DFT results

When CuPt₂Ba₂ [Immm] is calculated with DFT (r2SCAN), the mean interband ε2 from 800 to 2500 nm is 19.
We ran DFT (r2SCAN) on SrY3Al8 [P3m1] and found that its mean interband ε2 from 800 to 2500 nm is 37.
We ran DFT (r2SCAN) on SrGe₂ [P3̄m1] and found that its mean interband ε2 from 800 to 2500 nm is 8.2.
We ran DFT (r2SCAN) on Ga₂Ru₃Sc [P3̄m1] and found that its mean interband ε2 from 800 to 2500 nm is 32.
We ran DFT (r2SCAN) on ordered Zr₂Ga₀.₅Al₀.₅ [P4/mcc] and found that its mean interband ε2 from 800 to 2500 nm is 32.
We ran DFT (r2SCAN) on LaZr2Rh2 [I4/mmm] and found that its mean interband ε2 from 800 to 2500 nm is 29.
We ran DFT (r2SCAN) on MnWTa₄ [P4/mmm] and found that its mean interband ε2 from 800 to 2500 nm is 31.
We ran DFT (r2SCAN) on Sn₃AuBa₂ [Fmmm] and found that its mean interband ε2 from 800 to 2500 nm is 20.
We ran DFT (r2SCAN) on SnRhAs [P2₁/c] and found that its mean interband ε2 from 800 to 2500 nm is 32.
We ran DFT (r2SCAN) on Sc₆Ge₂AsS₃ [C2/m] and found that its mean interband ε2 from 800 to 2500 nm is 9.8.
When AlInCu₂Rh₂Ti₂ [P4̄m2] is calculated with DFT (r2SCAN), the mean interband ε2 from 800 to 2500 nm is 24.
We ran DFT (r2SCAN) on Cu₂La₂Ge₃ [Cmcm] and found that its mean interband ε2 from 800 to 2500 nm is 25.
When TiNiTe₂ [Cmce] is calculated with r2SCAN+rVV10, the mean interband ε2 from 800 to 2500 nm is 16.
When Ca₃Pd₉B₂Bi [P3̄m1] is calculated with DFT (r2SCAN), the mean interband ε2 from 800 to 2500 nm is 44.
When NiPTe [Pmn21] is calculated with DFT (r2SCAN), the mean interband ε2 from 800 to 2500 nm is 26.
When Ru₆UP₄ [P6̄m2] is calculated with DFT (r2SCAN), the mean interband ε2 from 800 to 2500 nm is 34.
When Ti4CrIr3 [P4/mmm] is calculated with DFT (r2SCAN), the mean interband ε2 from 800 to 2500 nm is 37.
We ran DFT (r2SCAN) on ZnCu₅Pd₆ [Cmmm] and found that its mean interband ε2 from 800 to 2500 nm is 23.
When Ir₆FeCr [P4/mmm] is calculated with DFT (r2SCAN), the mean interband ε2 from 800 to 2500 nm is 75.
We ran DFT (r2SCAN) on AuCu₅BaP₂ [P4/mmm] and found that its mean interband ε2 from 800 to 2500 nm is 15.
When Y₄SbAs₂P [P2/m] is calculated with r2SCAN+rVV10, the mean interband ε2 from 800 to 2500 nm is 7.6.
When BaCuAs2 [Cmcm] is calculated with DFT (r2SCAN), the mean interband ε2 from 800 to 2500 nm is 13.
We ran DFT (r2SCAN) on Al₂IrCo [P4/mmm] and found that its mean interband ε2 from 800 to 2500 nm is 25.
We ran DFT (r2SCAN) on Sn₄RhLa₂ [Amm2] and found that its mean interband ε2 from 800 to 2500 nm is 25.